DFT results

MgV2Ru3 in P4/mmm / r²SCAN / enthalpy of formation: -0.36 eV/atom
beta-dipotassium carbonate in No. 15 / r²SCAN / electron polaron coupling constant α: 4.50 / polaron binding energy E_pol (electron): 180 meV / electron polaron effective mass: 1.9 m_0 / α_h: 16.3 / effective longitudinal optical phonon frequency: 37 meV